DFT results

formula	space group	functional	result
Pd8AuSn2	#71	r2SCAN	unit cell volume (22 atoms) 364.9 Å³
rubidium hexafluorobromate (RbBrF6)	#166	r2SCAN	unit cell volume (hexagonal axes, Z = 3) 389.2 Å³
CaLaFe4Si4	#123	SevenNet-0 (machine-learned potential)	unit cell volume 158.5 Å³; number of atoms in the cell 10; volume per atom 15.85 Å³
Rb4RuO4	C2/m	r2SCAN+D3(BJ)-ATM	unit cell volume 375.1 Å³; number of formula units Z 2; volume per atom 20.84 Å³